Within r²SCAN, ErRh₂Cd [Fm3̄m] (remark: 4f moments left out) is found to have a M_tot of 0.00 μB per formula unit.

Within AM05, CaRuPb₂O₆ [P2₁/c] is found to have a M_tot of 1.26 μB per formula unit.

Within r²SCAN, PbMg2O4 [R3m] is found to have a M_tot of 0.00 μB per formula unit.

Within r²SCAN, Fe₂SnGe [R3̄m] (remark: the magnetic order is undecided) is found to have a M_tot of 0.00 μB per formula unit.

Within r2SCAN+rVV10, BaMg₂RhH₈ [R3̄m] is found to have a M_tot of 0.00 μB per formula unit.

BaSrMn₃F₁₀ [C2/m] was studied in PBE+U, where its M_tot equals 0.00 μB per formula unit.

Within DFT-LDA, CoNiAg₄ [P4/mmm] (remark: another spin order may be lower) is found to have a M_tot of 1.73 μB per formula unit.

Ag₂Se [P2₁/c] was studied in r²SCAN, where its M_tot equals 0.00 μB per formula unit.

LiSnP [R3̄m] was studied in r²SCAN, where its M_tot equals 0.00 μB per formula unit.

MnRhNiZn [Pmmm] was studied in DFT-LDA (remark: another spin order may be lower), where its M_tot equals 4.10 μB per formula unit.

InAl₃S₄ [P6₃/mmc] was studied in r2SCAN+rVV10, where its M_tot equals 0.00 μB per formula unit.

Ca₂As₂O₇ [Fd3̄m] was studied in r²SCAN, where its M_tot equals 0.00 μB per formula unit.

Within r²SCAN, Mg₂Pt [I4/mcm] is found to have a M_tot of 0.00 μB per formula unit.

Within PBE0, Ca₂SiO₃(CN₂) [P6̄2m] is found to have a M_tot of 0.00 μB per formula unit.

Within rVV10, Hf₂TaVS₄Se₄ [C2/m] (remark: another spin order may be lower) is found to have a M_tot of 1.89 μB per formula unit.

Within r2SCAN+rVV10, Ta₂Te₂Se [C2/m] is found to have a M_tot of 0.00 μB per formula unit.